Compound  Symmetry  Method  Result
YTeCl  Pmmn  r2SCAN+rVV10  electron mass (along b) 0.87 m_e; electron mass (along a) 1.0 m_e; electron mass (along c) 1.7 m_e
monoclinic Ga4NbO8  C2/m  r2SCAN  electron mass (along b) 3.2 m_e; electron mass (at 7° from the normal to the bc plane) 7.3 m_e; electron mass (at 7° from c) 24 m_e
orthorhombic SnGe2Se2S  Cmc21  r2SCAN+rVV10  electron mass (along b) 0.49 m_e; electron mass (along a) 0.57 m_e; electron mass (along c) 3.2 m_e
tetragonal SrAu2S4  I41/a  r2SCAN  electron mass (in the ab plane) 0.85 m_e; electron mass (along c) 2.2 m_e
tetragonal Ca(PF6)2  P-4m2  r2SCAN+rVV10  electron mass (in the ab plane) 0.65 m_e; electron mass (along c) 0.68 m_e
triclinic CsPBr3  P-1  r2SCAN+rVV10  electron mass (at 17° from b) 0.76 m_e; electron mass (at 23° from [101]) 1.2 m_e; electron mass (at 14° from [11−1]) 2.1 m_e
tetragonal Mg30CoNbO32  P4/mmm  r2SCAN+U  electron mass (in the ab plane) 26 m_e
monoclinic SrAg2SiSe2S2  C2  r2SCAN  electron mass (along c) 0.18 m_e; electron mass (normal to the bc plane) 0.28 m_e; electron mass (along b) 0.42 m_e
alpha-Al4SiC4  -  r2SCAN  electron mass (in the ab plane) 0.30 m_e; electron mass (along c) 0.50 m_e
tetragonal GdDyCu2O2S2  P4mm  r2SCAN  electron mass (in the ab plane) 0.32 m_e; electron mass (along c) 0.58 m_e
monoclinic C11H16O2  P21  r2SCAN+rVV10  electron mass (along b) 5.7 m_e; electron mass (along a) 7.8 m_e
hexagonal Zn2Co3O8  P63mc  r2SCAN+U  electron mass (in the ab plane) 7.4 m_e